First-principles data

ZrWMoO8 (P3m1)
functional: r2SCAN+D4
total spin moment per formula unit: 0.00 μB

MgSnN2 (Pmn2_1)
functional: r2SCANh
total spin moment per formula unit: 0.00 μB

Na2PaBr6 (P4_2/mnm)
functional: r2SCAN+rVV10
total spin moment per formula unit: 1.00 μB

Mg3MnO4 (C2/m)
functional: LDA+U
total spin moment per formula unit: 0.00 μB

Bi4O7 (Cmcm)
functional: r2SCANh
total spin moment per formula unit: 0.00 μB

Sr2Ga3Si (P-6m2)
functional: r2SCAN
total spin moment per formula unit: 0.00 μB

Mg7HgTa4O18 (P3)
functional: r2SCAN+rVV10
total spin moment per formula unit: 0.00 μB

KMnO4 (Pnma)
functional: r2SCAN+rVV10
total spin moment per formula unit: 0.00 μB

CuScMo2O8 (C2/m)
functional: r2SCAN
total spin moment per formula unit: 0.00 μB

VCo2Zn (Fm-3m)
functional: r2SCAN
total spin moment per formula unit: 0.00 μB

RbBaVSe4 (P2_1/m)
functional: PBE
total spin moment per formula unit: 0.00 μB

Fe4Co (R-3m)
functional: PBEsol
total spin moment per formula unit: 11.78 μB

Na2CdSiO4 (Pmn21)
functional: r2SCAN
total spin moment per formula unit: 0.00 μB

Co3RuSi4 (R3)
functional: PBE
remark: other calculations of this phase find no net moment
total spin moment per formula unit: 0.91 μB

NiRh4Bi5 (Cmcm)
functional: r2SCAN+rVV10
total spin moment per formula unit: 0.00 μB

CrTiF5 (C2/c)
functional: r2SCAN+U
total spin moment per formula unit: 0.00 μB

Si2AsPCl2 (P2_1)
functional: PBE0
total spin moment per formula unit: 0.00 μB

Sc3Al2B2 (Cmmm)
functional: r2SCAN
total spin moment per formula unit: 0.00 μB

WCoIrRh (I-4m2)
functional: r2SCAN
remark: another spin order may be lower
total spin moment per formula unit: 1.89 μB

AlSiTe3 (P-31m)
functional: r2SCAN
total spin moment per formula unit: 0.00 μB

Co4Ni (Immm)
functional: LDA+SOC
total spin moment per formula unit: 6.95 μB

Mg2Ge3O8 (C2/m)
functional: r2SCAN
total spin moment per formula unit: 0.00 μB

Ag2BeSiS4 (Pc)
functional: r2SCAN+rVV10
total spin moment per formula unit: 0.00 μB

γ′-TiCo3
functional: PBEsol
total spin moment per formula unit: 2.36 μB